{"formula": "RbPb₂CeBr₈", "sg": "P2/m", "xc": "r²SCAN+U", "total magnetic moment [μB per formula unit]": 1.00}
{"formula": "CoGeO₃", "sg": "R3̄", "xc": "r²SCAN+U", "total magnetic moment [μB per formula unit]": 0.00}
{"formula": "Na2C2O4", "sg": "P21/c", "xc": "r²SCAN+rVV10", "total magnetic moment [μB per formula unit]": 0.00}
{"formula": "Li₇Ni₂As₃", "sg": "P3m1", "xc": "r2SCAN", "total magnetic moment [μB per formula unit]": 0.00}
{"formula": "alpha-VIr", "sg": "Cmmm", "xc": "OFR2", "total magnetic moment [μB per formula unit]": 0.00}
{"formula": "Na₂UF₆", "sg": "P4/nmm", "xc": "r²SCAN+U", "remark": "the magnetic order is undecided", "total magnetic moment [μB per formula unit]": 0.00}
{"formula": "Cd₂P₂O₇", "sg": "C2/m", "xc": "r2SCAN", "total magnetic moment [μB per formula unit]": 0.00}
{"formula": "RbLa₂F₇", "sg": "P1̄", "xc": "PBE", "total magnetic moment [μB per formula unit]": 0.00}
{"formula": "Ca₂CuSe₃", "sg": "P3̄m1", "xc": "r2SCAN", "total magnetic moment [μB per formula unit]": 0.00}
{"formula": "InAlS3", "sg": "I41/amd", "xc": "r2SCAN", "total magnetic moment [μB per formula unit]": 0.00}
{"formula": "Ba₂AsI₂", "sg": "C2/m", "xc": "r²SCAN+rVV10", "total magnetic moment [μB per formula unit]": 0.00}
{"formula": "W₂Ir₃Co₃", "sg": "P6̄m2", "xc": "r2SCAN", "remark": "another spin order may be lower", "total magnetic moment [μB per formula unit]": 3.34}
{"formula": "SrBe2N2", "sg": "P-3m1", "xc": "r2SCAN", "total magnetic moment [μB per formula unit]": 0.00}
{"formula": "GaTa₃N₆", "sg": "Cm", "xc": "r2SCAN", "total magnetic moment [μB per formula unit]": 0.00}
{"formula": "UBi", "sg": "Fm-3m", "xc": "LDA", "remark": "another spin order may be lower", "total magnetic moment [μB per formula unit]": 2.67}
{"formula": "Ti5Al2Sn", "sg": "I4/mmm", "xc": "r2SCAN", "remark": "the magnetic order is undecided", "total magnetic moment [μB per formula unit]": 0.00}